trigonal PbTiWO6 (P-31c) was studied in r2SCAN meta-GGA, where its unit cell volume equals 247.7 Å³ and its number of atoms in the cell equals 18.

monoclinic Na6Si2O7 (C2) was studied in r2SCAN meta-GGA, where its unit cell volume (Z = 2) equals 380.1 Å³.

Within DFT (PBEsol), rhombohedral CsBrF2 (R-3m) is found to have a unit cell volume (hexagonal axes) of 368.0 Å³ and a number of atoms in the cell of 12.

Within r2SCAN meta-GGA, monoclinic Cu2Hg4Al2Te3Se5 (Pm) is found to have a unit cell volume of 439.1 Å³ and a number of formula units Z of 1.

Within DFT (PBEsol), rhombohedral NaAgClBr (R3m) is found to have a unit cell volume (hexagonal axes) of 272.9 Å³ and a number of atoms in the cell of 12.

orthorhombic LaTe2 (Pma2) was studied in r2SCAN+rVV10, where its unit cell volume equals 384.4 Å³, its number of formula units Z equals 4 and its volume per atom equals 32.03 Å³.

monoclinic GaTeS (P2_1/c) was studied in PET-OMAD-S (machine-learned potential), where its unit cell volume equals 283.3 Å³ and its number of formula units Z equals 4.

tetragonal CaCuZnGe2 (I-4m2) was studied in DFT (PBEsol), where its unit cell volume (Z = 2) equals 176.2 Å³.

Ta2NiS5 (Cmcm) was studied in LAK, where its unit cell volume equals 672.6 Å³ and its number of formula units Z equals 4.

Within HSE06 hybrid DFT, tetragonal MoWSe6 (P4/n) is found to have a unit cell volume of 498.0 Å³ and a number of formula units Z of 2.

orthorhombic Cs2SiCl3F3 (Fmm2) was studied in SevenNet-l3i5 (machine-learned potential), where its unit cell volume equals 985.4 Å³ and its number of formula units Z equals 4.

NbCoSe2 (P-4m2) was studied in DFT-LDA, where its unit cell volume (Z = 1) equals 78.58 Å³ and its volume per atom equals 19.65 Å³.